First-principles data

β-Ga1.75In0.25O3/β-Al0.5In0.25Ga1.25O3 grown on β-Al0.25In0.25Ga1.5O3(−201) | a dielectric-dependent hybrid + SOC (remark: this method failed a lab check: barrier for holes) | valence band offset of the first layer with respect to the second layer: -0.0505 eV
β-Al0.5In0.25Ga1.25O3/β-Ga2O3 grown on β-Ga2O3(001) | a dielectric-dependent hybrid + SOC (remark: this method failed a lab check: barrier for holes) | valence band offset of the first layer with respect to the second layer: 0.0669 eV
ZnO/Zn0.875Mg0.125O grown on ZnO(10−10) | HSE06 + SOC (remark: this method failed a lab check: barrier for holes) | valence band offset of the first layer with respect to the second layer: 0.105 eV
SrTiO3/KNbO3 grown on SrTiO3(001) | a dielectric-dependent hybrid + SOC | valence band offset of the first layer with respect to the second layer: 0.245 eV | calculated E_g(first layer): 3.447 eV | calculated E_g(second layer): 2.983 eV
LaScO3/La0.5Bi0.5Al0.25Sc0.75O3 grown on La0.5Bi0.5Al0.25Sc0.75O3(001) | a dielectric-dependent hybrid + SOC | valence band offset of the first layer with respect to the second layer: -0.722 eV | calculated E_g(first layer): 6.206 eV | calculated E_g(second layer): 4.074 eV
SrTiO3/KTaO3 grown on KTaO3(001) | a dielectric-dependent hybrid + SOC | valence band offset of the first layer with respect to the second layer: 0.402 eV | calculated E_g(first layer): 3.371 eV | calculated E_g(second layer): 3.775 eV
In0.5625Al0.4375As0.125P0.25Sb0.625/In0.3125Al0.6875P0.3125Sb0.6875 grown on GaSb(001) | HSE06 + SOC | valence band offset of the first layer with respect to the second layer: 0.028 eV | calculated E_g(first layer): 1.051 eV | calculated E_g(second layer): 1.275 eV
Hg0.1875Mg0.8125S/AlAs0.25P0.75 on Ge(110) | HSE06 + SOC | valence band offset of the first layer with respect to the second layer: -1.331 eV | calculated E_g(first layer): 3.204 eV | calculated E_g(second layer): 1.984 eV
Ca0.5Ba0.5HfO3/LaScO3 grown on LaScO3(001) | a dielectric-dependent hybrid + SOC | valence band offset of the first layer with respect to the second layer: -0.515 eV | calculated E_g(first layer): 6.01 eV | calculated E_g(second layer): 6.17 eV
BiScO3/Sr0.5Pb0.5SnO3 on BiScO3(001) | a dielectric-dependent hybrid + SOC | valence band offset of the first layer with respect to the second layer: 0.237 eV | calculated E_g(first layer): 3.488 eV | calculated E_g(second layer): 3.327 eV
β-Ga1.75Al0.25O3/β-AlGa0.5In0.5O3 grown on β-Ga2O3(−201) | a dielectric-dependent hybrid + SOC (remark: this method failed a lab check: barrier for holes) | valence band offset of the first layer with respect to the second layer: -0.251 eV
β-Al1.25In0.5Ga0.25O3/β-Ga1.25Al0.75O3 grown on β-Ga1.25Al0.75O3(001) | a dielectric-dependent hybrid + SOC (remark: this method failed a lab check: barrier for holes) | valence band offset of the first layer with respect to the second layer: 0.085 eV
β-Ga2O3/β-Al0.75Ga1.25O3 on β-Al0.25Ga1.75O3(010) | a dielectric-dependent hybrid + SOC (remark: this method failed a lab check: barrier for holes) | valence band offset of the first layer with respect to the second layer: -0.024 eV